Computed values

compound  space group  system  functional  remark  result
CdCoMnSi  P4mm, tetragonal  (100) in-plane biaxial strain of +1.2%  DFT-PBEsol  -  DOS within ~0.2 eV of E_F 0.398 states/eV per atom; ⟨v_F⟩ 4.148 10⁵ m/s; spin polarisation near the Fermi level -1.34 %; highest spin moment of any atom 2.482 μB; E(ε) − E(0) 3.299 meV/atom; average in-plane stress (σ_xx + σ_yy)/2 (tensile > 0) 3.358 GPa
Pt4SnSr  F-43m, cubic  -  DFT (LDA)  -  DOS within ~0.2 eV of E_F 0.578 states/eV per atom
PuSb (plutonium monoantimonide)  Fm-3m, cubic  (001) surface, 15.3 Å thick  DFT-PBEsol  -  DOS within ~0.2 eV of E_F 4.818 states/eV per atom; spin polarisation near the Fermi level 97.45 %; highest spin moment of any atom 4.906 μB
CoNiPt2  I4/mmm, tetragonal  -  DFT-HSE06  doubtful: the cells may be in different spin or electronic states, so their differences needn't come from the stated change  DOS within ~0.2 eV of E_F 0.331 states/eV per atom; spin polarisation near the Fermi level -37.75 %; highest spin moment of any atom 2.422 μB
Ca2Cu3O5  Cmmm, orthorhombic  -  HISS  -  DOS within ~0.2 eV of E_F 0.233 states/eV per atom
CNTiV  R-3m, rhombohedral  -  vdW-DF-cx  -  DOS within ~0.2 eV of E_F 0.446 states/eV per atom
TaTi5C3  P31m  -  DFT (LDA)  -  DOS within ~0.2 eV of E_F 0.937 states/eV per atom
ErPtSb  F-43m  -  PBEsol+SOC  -  DOS within ~0.2 eV of E_F 2.421 states/eV per atom; highest spin moment of any atom 2.495 μB; maximum on-site orbital magnetic moment (absolute value) 3.295 μB